Simulation summary

[HSE] Sr₄MgAg (P4/mmm), at the lattice parameters of Ca₄MgAg: density of states within about 0.2 eV of the Fermi energy = 0.887 states/eV per atom
[r²SCAN] Au₅Bi₄ (I4/mmm): ε′(633 nm) = -11, imaginary dielectric function ε_2(633 nm) = 29
[GGA-PBEsol] Rb₂ScGaBr₆ (R3̄): volume per atom = 33.3 Å³ per atom
[HSE] Ag₃InP₂O₈ (C2/m): average distance between Ag and its 2 nearest neighbours = 2.349 Å
[r²SCAN] BaPb₂F₆ (Immm), at 7.5 GPa: maximum first-shell bond length around lead = 2.512 Å, (V − V_0)/V_0 = -8.231 %
[r2SCAN+U] Rb₇GdFe₆O₂(PO₄)₈ (P1̄): n(Rb 4p) per atom summed over filled states = 6.0, occupied Rb 4p band center relative to the valence band maximum = -9.30 eV, n(Gd 5d) per atom summed over filled states = 1.1, occupied Gd 5d band center relative to the valence band maximum = -3.80 eV, n(Gd 4f) per atom summed over filled states = 7.1, occupied Gd 4f band center relative to the valence band maximum = -2.57 eV
[r2SCAN with HSE06 band edges] sodium metathioborate (R3̄c), Na vacancy, at the chemical potential limit most favorable to the defect (remark: further charges may be stable): defect formation energy at mid-gap = 0.09 eV
[an estimate of Ce³⁺'s light (r2SCAN+U ΔSCF and a learned potential's force constants)] BaSr(CN₂)₂ (P4/nbm): estimated Stokes shift of the Ce³⁺ emission = 0.34 eV, predicted full width at half maximum of each of the two Ce³⁺ emission sub-bands at 300 K = 232 meV
[r²SCAN] Y3RuAl3Sn2 (P-62m): V_zz at the Al nucleus = -3.58 ×10²¹ V/m², Al-site field-gradient asymmetry parameter = 0.13, magnitude of e²qQ/h at the Al site = 12.7 MHz, position of the highest-frequency peak in the aluminum NQR spectrum = 3.79 MHz, V_zz at the Sn nucleus = -12.5 ×10²¹ V/m², Sn-site field-gradient asymmetry parameter = 0.00
[r²SCAN] Au₄In₂Ge (P1̄): n(Ge 4s) per atom summed over filled states = 1.6, occupied Ge 4s band centre relative to E_F = -8.44 eV, n(Ge 4p) per atom summed over filled states = 2.8, occupied Ge 4p band centre relative to E_F = -3.67 eV
[r²SCAN] m-zirconia, F in an interstitial position adjacent to a Ti atom occupying a Zr lattice site (remark: Ti_Zr–F_i can rearrange into a lower defect): (2−/−) defect level above the top of the valence band = 3.48 eV
[r2SCAN+U] Mg₃₀NiFeO₃₂ (P4/mmm), for T = 600 K: frequency below which phonons contribute 50% of κ_L in 100 nm grains = 147 cm-1, frequency below which phonons contribute 90% of κ_L in 100 nm grains = 412 cm-1
[r2SCAN with HSE06 band edges] w-boron nitride, P atom occupying a N lattice site, at the chemical potential limit most favorable to the defect: formation energy E_f of the defect with charge +2 for a Fermi level at the top of the valence band = 5.11 eV, formation energy E_f of the defect with charge +1 for a Fermi level at the top of the valence band = 4.94 eV, formation energy E_f of the defect with charge 0 for a Fermi level at the top of the valence band = 5.58 eV
[r²SCAN] Zr₄CuAl₂ (I4mm): ε′(633 nm) = -3.7, imaginary dielectric function ε_2(633 nm) = 17
[r²SCAN] Zr₃IrAu₂Al₃ (P6̄2m): magnitude of e²qQ/h at the Al site = 4.70 MHz, position of the highest-frequency peak in the aluminum NQR spectrum = 1.40 MHz
[r²SCAN] Nb₃NiAl₃Si₂ (P6̄2m): minimum Ni–Al interatomic distance = 2.40 Å, minimum Al–Si interatomic distance = 2.52 Å, minimum Nb–Si interatomic distance = 2.66 Å